With r²SCAN with HSE06 band edges, we obtain for a Mg interstitial (Mg_i) in rhombohedral Mg3O6W (R-3) (remark: further charges may be stable) an emission width at 300 K (hole capture at charge +1) of 0.71 eV.